DFT results

eta-UO₃ (+1.8% shear strain between [100] and [010]) was studied in DFT-PBEsol, where its static dielectric constant κ equals 27.4.

Within HSE06+D3, an atomically thin sheet of In₂TeSe (Cm) (1 layer) is found to have an effective mass of electrons of 0.35 mₑ.

Within DFT-r2SCAN, Hf₅ZrAl₃ (P6₃/mcm) is found to have a calculated VBM–CBM gap of 0.00 eV.

tetragonal TiAl(101) on top of orthorhombic MoO₃(100) was studied in r2SCAN+rVV10 with HSE06 band edges (remark: this method failed a lab check: a barrier's change between two metals on one substrate), where its Schottky barrier Φn equals 0.174 eV and its Schottky barrier Φp equals 3.03 eV.

Within HISS, Ba₂LaRuO₆ (R-3) (remark: not the ground state) is found to have a min. optical phonon freq. at Γ (imag. as negative) of 34.62 cm-1.

AgInTeSe (R3m) was studied in r2SCAN+rVV10, where its elastic constant C11 equals 63.0 GPa, its elastic constant C12 equals 49.1 GPa, its elastic constant C13 equals 35.1 GPa, its elastic constant C33 equals 65.2 GPa, its elastic constant C44 equals 9.3 GPa and its elastic constant C14 equals -4.1 GPa.

Within DFT-r2SCAN, YNi₃Ga₂ (Cmmm) is found to have an Y 4d partial density of states at the Fermi level per eV per Y atom of 0.66, a Ni 3d partial density of states at the Fermi level per eV per Ni atom of 0.77, a Ga 4s partial density of states at the Fermi level per eV per Ga atom of 0.037 and a Ga 4p partial density of states at the Fermi level per eV per Ga atom of 0.47.

a film of cubic CsF(110) on SnSe(100) (Pnma) was studied in r2SCAN+rVV10, where its interfacial work of separation equals 0.340 J m⁻², its shortest interatomic distance across the interface equals 2.19 Å and its interfacial dipole energy equals -1.58 eV.